Computed values

hexagonal zinc sulfide (ZnS) (P63mc, No. 186), at 10 GPa
functional: r2SCAN
theoretical band gap Eg: 3.22 eV
lab value: ZnS (sphalerite, F-43m) at ambient pressure: band gap = 3.6 eV

tetragonal AuAl (P4/nmm, No. 129)
functional: SG4
theoretical band gap Eg: 0.00 eV
lab value: AuAl (phase not stated): band gap = 0 eV (metallic, no gap)

C3H6AuIN2S (P21/c)
functional: HSE06
theoretical band gap Eg: 3.57 eV

monoclinic bismuth telluride (Bi2Te3) (C2/m, No. 12)
functional: HSE06
theoretical band gap Eg: 0.93 eV
lab value: Bi2Te3 (R-3m): band gap = 0.15 eV (0 K)

GeZrO3 (Pm-3m)
functional: r2SCAN
theoretical band gap Eg: 1.67 eV

trigonal Hf2Rh3Al (P-3m1, No. 164)
functional: r2SCAN
theoretical band gap Eg: 0.00 eV

Rb2PdH4 (I4/mmm)
functional: HSE06
theoretical band gap Eg: 3.81 eV

rhombohedral CsLaZn2Br8 (R-3, No. 148)
functional: r2SCAN+rVV10
theoretical band gap Eg: 3.35 eV

orthorhombic YBiCr2O8 (F222, No. 22)
functional: HSE06
theoretical band gap Eg: 1.66 eV

tetragonal LaAuGa2Al4 (P4/mmm, No. 123)
functional: LDA
theoretical band gap Eg: 0.00 eV

orthorhombic Ca2Au2CoNiP4 (C222, No. 21)
functional: HISS
remark: doubtful: the cell isn't fully relaxed
theoretical band gap Eg: 0.00 eV

triclinic ordered NaGaAs0.75P0.25 (P1, No. 1)
functional: sX-LDA
theoretical band gap Eg: 0.47 eV

trigonal ordered Ga0.5Al0.5Se0.5S0.5 (P3m1, No. 156)
functional: HSE06
theoretical band gap Eg: 2.09 eV

monoclinic CaInSn (P21/c, No. 14)
functional: r2SCAN
theoretical band gap Eg: 0.00 eV

rhombohedral Rh2Pd3 (R-3m, No. 166), at 4 GPa
functional: r2SCAN
theoretical band gap Eg: 0.00 eV

tetragonal ZnSiSe3 (I-42d, No. 122)
functional: HSE06
theoretical band gap Eg: 3.07 eV

tetragonal ordered In0.5Ga0.5P (P-4m2, No. 115), 4 + 4 superlattice
functional: HISS
theoretical band gap Eg: 2.17 eV
lab value: In0.5Ga0.5P (phase not stated): band gap = 1.83 eV (p-type layer in tandem cell)

rhombohedral La6WO12 (R-3, No. 148)
functional: HSEsol
theoretical band gap Eg: 4.65 eV

cubic Ba2HoPaO6 (Fm-3m, No. 225)
functional: HSE06
remark: 4f levels left out
theoretical band gap Eg: 5.49 eV

rhombohedral ordered Cd0.75Zn0.25S (R-3m, No. 166)
functional: GW (G₀W₀@r2SCAN)
theoretical band gap Eg: 1.07 eV

wurtzite CdSe (P63mc), on the r2SCAN+rVV10 structure
functional: an optimally tuned hybrid with spin-orbit coupling
theoretical band gap Eg: 1.92 eV
lab value: band gap = 1.74 eV (300 K)

ZnV2Se4 (C2/m), +1.5% biaxial strain in the (001) plane
functional: r2SCAN
theoretical band gap Eg: 0.00 eV

L12 Ni3Ge (Pm-3m), -3% biaxial strain in the (111) plane
functional: MS-PBEl
theoretical band gap Eg: 0.00 eV

trigonal Fe2Ga2S5 (P-3m1, No. 164)
functional: LDA
remark: not the ground state
theoretical band gap Eg: 0.00 eV

Bi2Sn2Te5 (P-3m1)
functional: HSE06+D3
theoretical band gap Eg: 0.48 eV

cubic CoScTe (F-43m, No. 216)
functional: HSE06
theoretical band gap Eg: 1.29 eV

monoclinic Ca2AgAuSb2 (Pm, No. 6)
functional: HSE06
theoretical band gap Eg: 0.10 eV

orthorhombic SrFeCoSi2 (F222, No. 22)
functional: PBEsol+DMFT
theoretical band gap Eg: 0.00 eV

rhombohedral Ba2AgP (R-3m, No. 166)
functional: rSCAN
theoretical band gap Eg: 0.88 eV

monoclinic CuZrF6·4H2O (P21/c, No. 14)
functional: HSE06
theoretical band gap Eg: 4.98 eV

tetragonal Ta3VO8 (I-42m, No. 121)
functional: HISS
remark: doubtful
theoretical band gap Eg: 1.19 eV

monoclinic La2Pt (C2/m, No. 12)
functional: r2SCAN
theoretical band gap Eg: 0.00 eV